{"compound": "MoW3O8", "space_group": "Pm-3m", "method": "SevenNet-l3i5 (machine-learned potential)", "remark": "doubtful: the cell and its end members may not have kept one structure", "energy of mixing from MoO2 and WO2 in the Fm-3m structure [meV/atom]": -20.71}